First-principles data

formula, space group, functional, result
IrNiRuSi6, "Imm2, no. 44", revPBE, unit cell volume (18 atoms) 269.4 Å³; volume per atom 14.97 Å³
WC-type ZrSe, -, r²SCAN+rVV10, unit cell volume 39.95 Å³; number of formula units Z 1; volume per atom 19.98 Å³
Ba2LaTaO6, "P4/mmm, no. 123", MACE-MPA-0 (machine-learned potential), unit cell volume (Z = 1) 170.7 Å³
FeTaO2Te2, P2/m, PET-OMat-S (machine-learned potential), unit cell volume (Z = 1) 112.6 Å³
LiTaRuPb, "F-43m, no. 216", r2SCAN meta-GGA, unit cell volume (16 atoms) 260.0 Å³
CuNiAl3, "P3m1, no. 156", PET-OMat-S (machine-learned potential), unit cell volume (5 atoms) 71.24 Å³; volume per atom 14.25 Å³
La2Ni3Al5, Ibam, r2SCAN meta-GGA, unit cell volume 726.0 Å³; number of formula units Z 4; volume per atom 18.15 Å³
Ca3GeO, "Imma, no. 74", HSEsol+SOC, unit cell volume 407.7 Å³; number of atoms in the cell 20